First-principles data

Q: What does DFT (PBEsol) give for hexagonal close-packed lanthanum?
A: The unit cell volume is 69.15 Å³, the number of atoms in the cell is 2 and the volume per atom is 34.57 Å³.

Task: estimate the DFT (r2SCAN) result for cubic CdEr (Pm$\bar{3}$m).
Answer: conventional cell volume (2 atoms) 51.22 Å³